| Crystal | Symmetry | Case | Method | Remark | Net moment [μB per atom] | measured |
|---|---|---|---|---|---|---|
| cubic NiCuIn intermetallic | F4̄3m, No. 216 | lattice parameters set to NiAuIn values | TM | - | 0.0 | - |
| K3Sc2PaS6 | C2/m | - | r2SCAN | - | 0.0 | - |
| rhombohedral cesium rubidium zirconium chloride (Cs₂RbZrCl₆) | R3̄m, No. 166 | - | r2SCAN+rVV10 | - | 0.1 | - |
| Mn3Be2Si4 | C2/c | - | r2SCAN | - | 0.1 | - |
| Y2PtSn6 | Cmmm | - | r2SCAN | - | 0.0 | - |
| zinc-blende ZnSe | F4̄3m, No. 216 | - | r2SCAN+rVV10 | - | 0.0 | - |
| monoclinic Mn₂W intermetallic | C2/m, No. 12 | - | r2SCAN | doubtful | 0.9 | - |
| NiCoTe3 | I41/amd | - | r2SCAN+rVV10 | - | 0.0 | - |
| trigonal magnesium beryllium nitride (MgBe₂N₂) | P3̄m1, No. 164 | - | r2SCANh | - | 0.0 | - |
| tetragonal CaTlBi₂ intermetallic | P4/mmm, No. 123 | - | r2SCAN | - | 0.0 | - |
| tetragonal TiVMn₂ intermetallic | P4/mmm, No. 123 | - | r2SCAN | - | 0.3 | - |
| RuAsO4 | I41md | - | r2SCAN | - | 0.0 | - |
| tetragonal silver bismuth chloride (Ag₂BiCl₆) | P4₂/mnm, No. 136 | - | r2SCAN+rVV10 | - | 0.1 | - |
| tetragonal MnNi₄ intermetallic | I4/m, No. 87 | - | r2SCAN | - | 1.3 | Ni0.8Mn0.2 (alloy): saturation moment per atom = 0.43 μB (96 K, at elevated temperature, not extrapolated to 0 K, magnetization) |
| monoclinic lithium uranium hafnium selenide (Li₂UHf₂Se₆) | C2/m, No. 12 | - | r2SCAN | - | 0.3 | - |
| orthorhombic Ni₂Pd intermetallic | Pnma, No. 62 | - | r2SCAN | - | 0.6 | - |